{"formula": "InGaO₃(112̄0) (P6₃/mmc)/scandium fluoride (110) (Pm3̄m) stack", "xc": "r²SCAN+rVV10 with HSE06 band edges", "Ev(InGaO₃) - Ev(ScF₃) [eV]": 2.68, "Ec(InGaO₃) - Ec(ScF₃) [eV]": -2.82}
{"formula": "AlGaAs₂(100) (P4̄m2) [zincblende (110)]/yttrium scandate (001) (Pnma) stack", "xc": "r²SCAN+rVV10 with HSE06 band edges", "Ev(AlGaAs₂) - Ev(YScO₃) [eV]": 2.86, "Ec(AlGaAs₂) - Ec(YScO₃) [eV]": -1.69}
{"formula": "strontium oxide (100) (Fm3̄m)/ZrGeTe₄(010) (Cmc2₁) stack", "xc": "r²SCAN+rVV10 with HSE06 band edges", "Ev(SrO) - Ev(ZrGeTe₄) [eV]": -1.30, "Ec(SrO) - Ec(ZrGeTe₄) [eV]": 2.84}
{"formula": "P42/nmc ZrO2(001) on Cmcm Ca3VN3(100)", "xc": "r²SCAN+rVV10 with HSE06 band edges", "Ev(ZrO₂) - Ev(Ca₃VN₃) [eV]": -4.37, "Ec(ZrO₂) - Ec(Ca₃VN₃) [eV]": -0.588}
{"formula": "CdZnTe₂(100) (P4̄m2) [zincblende (110)]/boron nitride (0001) (P6₃/mmc) stack", "xc": "r²SCAN+rVV10 with HSE06 band edges", "Ev(CdZnTe₂) - Ev(BN) [eV]": 1.52, "Ec(CdZnTe₂) - Ec(BN) [eV]": -2.46}
{"formula": "zinc tin arsenide (110) (I4̄2d)/yttrium disilicate (010) (C2/m) stack", "xc": "r²SCAN+rVV10 with HSE06 band edges", "Ev(ZnSnAs₂) - Ev(Y₂Si₂O₇) [eV]": 3.62, "Ec(ZnSnAs₂) - Ec(Y₂Si₂O₇) [eV]": -2.36}
{"formula": "molybdenum disulfide (0001) (P6₃/mmc)/barium titanate (100) (P4mm) stack", "xc": "r²SCAN+rVV10 with HSE06 band edges", "Ev(MoS₂) - Ev(BaTiO₃) [eV]": 1.39, "Ec(MoS₂) - Ec(BaTiO₃) [eV]": -0.448}
{"formula": "thorium disulfide (100) (Pnma)/SnF₃(100) (Fm3̄m) stack", "xc": "r²SCAN+rVV10 with HSE06 band edges", "Ev(ThS₂) - Ev(SnF₃) [eV]": 1.97, "Ec(ThS₂) - Ec(SnF₃) [eV]": -0.357}
{"formula": "Pnma Sb2S3(100) on I41/a CaMoO4(001)", "xc": "r²SCAN+rVV10 with HSE06 band edges", "Ev(Sb₂S₃) - Ev(CaMoO₄) [eV]": 2.59, "Ec(Sb₂S₃) - Ec(CaMoO₄) [eV]": -0.440}
{"formula": "AlGaN₂(110) (Pmc2₁) [wurtzite (10-10)]/silicon triboride (110) (Imma) stack", "xc": "r²SCAN+rVV10 with HSE06 band edges", "Ev(AlGaN₂) - Ev(SiB₃) [eV]": -2.02, "Ec(AlGaN₂) - Ec(SiB₃) [eV]": 0.175}
{"formula": "gallium nitride (112̄0) (P6₃mc)/strontium metaantimonate (101̄2) (P3̄1m) stack", "xc": "r²SCAN+rVV10 with HSE06 band edges", "Ev(GaN) - Ev(SrSb₂O₆) [eV]": 2.80, "Ec(GaN) - Ec(SrSb₂O₆) [eV]": 1.14}
{"formula": "silver aluminum sulfide (110) (I4̄2d)/zinc germanium phosphide (110) (I4̄2d) stack, fit 2", "xc": "r²SCAN+rVV10 with HSE06 band edges", "remark": "this method missed its lab check", "Ev(AgAlS₂) - Ev(ZnGeP₂) [eV]": -1.17, "Ec(AgAlS₂) - Ec(ZnGeP₂) [eV]": 0.15}